DFT results

Crystal & Space group & Theory & Result \\
\hline
AgZr2S4 & Fd-3m & r²SCAN & cell volume V (56 atoms) 1233 Å³ \\
LaHf2NbC2N2 & R-3m, No. 166 & r²SCAN & cell volume V (hexagonal axes, 24 atoms) 312.0 Å³; volume per atom 13.00 Å³ \\
TlBiOSe & P4/mmm & GGA-PBE & cell volume V (Z = 1) 96.90 Å³ \\
ZrPdIn2 & P4/mmm & rev-vdW-DF2 & cell volume V (4 atoms) 79.47 Å³; volume per atom 19.87 Å³ \\
La5AlGe2 & I4/mcm, No. 140 & r²SCAN & cell volume V 961.3 Å³; number of formula units Z 4 \\
cubic antiperovskite Li3OBr & - & WC & cell volume V (Z = 1) 62.79 Å³ \\
CsCdAuS2 & Cmme, No. 67 & vdW-DF-cx & cell volume V 545.8 Å³; number of atoms in the cell 20 \\
HfRuIrIn & F-43m, No. 216 & r2SCAN+rVV10 & cell volume V (Z = 4) 264.4 Å³ \\